Calculated properties

NaTaB4 in P6/mmm was studied in r2SCAN meta-GGA, where its unit cell volume equals 61.44 Å³ and its number of atoms in the cell equals 6.
Within r2SCAN meta-GGA, tetragonal CePt2Si2 in P4/nmm is found to have a unit cell volume of 178.3 Å³ and a number of atoms in the cell of 10.
rhombohedral Ta2Nb3Mn in R-3m was studied in SG4, where its unit cell volume (hexagonal axes) equals 303.5 Å³, its number of atoms in the cell equals 18 and its volume per atom equals 16.86 Å³.
monoclinic TaAsP in C2/m was studied in DFT (PBEsol), where its unit cell volume equals 200.9 Å³ and its number of formula units Z equals 4.